Compound & Space group & Functional & Electron mass in the lightest direction [mₑ] & Electron mass in the heaviest direction [mₑ] & Electrons' distance to the next band at their edge [eV] & Electrons' least distance to the next band, among the states near their edge [eV] & Distance from the electrons' edge to the other spin's [eV] & Hole mass in the lightest direction [mₑ] \\
\hline
GeSiTe3 & No. 12 & r2SCAN+rVV10 & 0.12 & 4.30 & 0.39 & 0.32 & 0.00 & 0.26 \\